First-principles data

Crystal	Symmetry	Case	Theory	Work function [eV]
Zn2NbMg(110)	P4/mmm	thickness t = 4.1 Å	DFT-LDA	3.82